Calculated properties

Crystal & Symmetry & Theory & B$_{0}$ [GPa] \\
\hline
Pd7Au & Fm-3m & DFT (r2SCAN) & 179 \\